Compound & Method & Result \\
\hline
In2Se3-tet/PtSSe vdW heterojunction & r2SCAN+rVV10 with HSE06 band edges & conduction band offset of In$_2$Se$_3$-tet with respect to PtSSe -0.107 eV \\
TeO2 on In2Se3-oct & r2SCAN+rVV10 with HSE06 band edges & conduction band offset of TeO$_2$ with respect to In$_2$Se$_3$-oct 2.45 eV \\
Mo0.75W0.25Te2 on WS2 & r2SCAN+rVV10 with HSE06 band edges & conduction band offset of Mo$_{0.75}$W$_{0.25}$Te$_2$ with respect to WS$_2$ 0.129 eV \\
GeBi$_2$Te$_4$/SnS vdW heterojunction & r2SCAN+rVV10 with HSE06 band edges & conduction band offset of GeBi$_2$Te$_4$ with respect to SnS -1.64 eV \\
MoSeS/Cu$_2$WS$_4$ vdW heterojunction & r2SCAN+rVV10 with HSE06 band edges & conduction band offset of MoSeS with respect to Cu$_2$WS$_4$ -0.498 eV \\
MoS$_2$/SnSe$_2$ vdW heterojunction & r2SCAN+rVV10 with HSE06 band edges & conduction band offset of MoS$_2$ with respect to SnSe$_2$ 0.894 eV \\
CH/MoSe$_2$ vdW heterojunction & r2SCAN+rVV10 with HSE06 band edges & conduction band offset of CH with respect to MoSe$_2$ 2.74 eV \\
HgI$_2$/WSe$_2$ vdW heterojunction & r2SCAN+rVV10 with HSE06 band edges & conduction band offset of HgI$_2$ with respect to WSe$_2$ -0.346 eV \\
BN/GeSe vdW heterojunction & r2SCAN+rVV10 with HSE06 band edges & conduction band offset of BN with respect to GeSe 2.07 eV \\
CdBr$_2$/MoS$_2$ vdW heterojunction & r2SCAN+rVV10 with HSE06 band edges & conduction band offset of CdBr$_2$ with respect to MoS$_2$ 0.644 eV \\
MgAl2S4 on MoSTe & r2SCAN+rVV10 with HSE06 band edges & conduction band offset of MgAl$_2$S$_4$ with respect to MoSTe 0.315 eV \\